{"formula": "NbRh3", "sg": "Pm-3m, no. 221", "xc": "optB88-vdW", "unit cell volume (4 atoms) [Å³]": 59.00}
{"formula": "ScInGa2N4", "sg": "C2/m, no. 12", "xc": "PBEsol", "conventional cell volume [Å³]": 169.8, "number of formula units Z": 2}
{"formula": "Sc4Cu3AgO8", "sg": "R-3m", "xc": "MACE-MPA-0 (machine-learned potential)", "volume of the unit cell (hexagonal axes) [Å³]": 643.8, "number of atoms in the cell": 48}
{"formula": "In3Al2N3P2", "sg": "Cm", "xc": "r2SCAN+rVV10", "volume of the conventional unit cell [Å³]": 331.5, "number of atoms in the cell": 20}
{"formula": "V2Cr2O3F9", "sg": "C2", "xc": "PBE+U", "cell volume [Å³]": 412.2, "number of atoms in the cell": 32, "volume per atom [Å³]": 12.88}
{"formula": "C10H10N2O", "sg": "P-1, no. 2", "xc": "r2SCAN+rVV10", "cell volume [Å³]": 393.8, "number of atoms in the cell": 46}
{"formula": "Zr2Si2TeSe", "sg": "P4mm, no. 99", "xc": "PET-OMAD-S (machine-learned potential)", "conventional cell volume [Å³]": 117.1, "number of atoms in the cell": 6}
{"formula": "ScPt2Al3", "sg": "P6/mmm", "xc": "LDA", "cell volume V (Z = 1) [Å³]": 96.70}
{"formula": "Na2Nb2Se3Te", "sg": "P3m1, no. 156", "xc": "LDA", "unit cell volume [Å³]": 166.0, "number of formula units Z": 1, "volume per atom [Å³]": 20.75}
{"formula": "HfTiIn4Al6", "sg": "I-42m", "xc": "PET-MAD-S 1.6 (machine-learned potential)", "cell volume V [Å³]": 469.6, "number of formula units Z": 2}
{"formula": "HgSO4", "sg": "Pmn21", "xc": "r2SCANh", "cell volume V [Å³]": 152.9, "number of formula units Z": 2}
{"formula": "La8Sb5S3", "sg": "R-3m", "xc": "MS1", "volume of the unit cell (hexagonal axes) [Å³]": 1497, "number of atoms in the cell": 48, "volume per atom [Å³]": 31.19}
{"formula": "Cr6Ga2Al3", "sg": "P63mc, no. 186", "xc": "PBE", "cell volume V [Å³]": 312.8, "number of formula units Z": 2}
{"formula": "CrIr3Rh2", "sg": "Amm2, no. 38", "xc": "MACE-MPA-0 (machine-learned potential)", "cell volume V [Å³]": 166.3, "number of atoms in the cell": 12}
{"formula": "LuSn2", "sg": "Cmcm, no. 63", "xc": "r2SCAN", "conventional cell volume (12 atoms) [Å³]": 299.8, "volume per atom [Å³]": 24.98}
{"formula": "MgZnSi2N4", "sg": "P21, no. 4", "xc": "HSE06", "unit cell volume [Å³]": 166.9, "number of atoms in the cell": 16}
{"formula": "fergusonite-type NdTaO4", "xc": "r2SCAN", "unit cell volume [Å³]": 318.5, "number of atoms in the cell": 24}
{"formula": "Ta2Sn", "sg": "I4/mmm, no. 139", "xc": "HSE06", "unit cell volume (Z = 2) [Å³]": 113.4}
{"formula": "YHfIr2", "sg": "Immm", "xc": "HSE06", "unit cell volume (8 atoms) [Å³]": 147.5}
{"formula": "RbK3In4Sb4H4", "sg": "R3m, no. 160", "xc": "HSE06", "volume of the unit cell (hexagonal axes, 48 atoms) [Å³]": 1431}
{"formula": "Pt4Te5S3", "sg": "P3m1", "xc": "rVV10", "conventional cell volume [Å³]": 284.6, "number of atoms in the cell": 12}
{"formula": "Ag2CuSn2", "sg": "C2/m", "xc": "SOGGA", "conventional cell volume (10 atoms) [Å³]": 185.6}
{"formula": "HTiS2", "sg": "Cmcm, no. 63", "xc": "PET-OMat-S (machine-learned potential)", "unit cell volume (16 atoms) [Å³]": 245.5, "volume per atom [Å³]": 15.34}
{"formula": "Zn3SeTe2", "sg": "Cmc21, no. 36", "xc": "PBE", "conventional cell volume (24 atoms) [Å³]": 654.7}